Simulation summary

formula & symmetry & functional & net moment μ$_{net}$ not counting the holmium 4f electrons [μB per formula unit] & net magnetisation with the 4f moments on Ho omitted [T] \\
\hline
Na4CeHo3S8 & R-3m & r²SCAN & 1 & 0.032 \\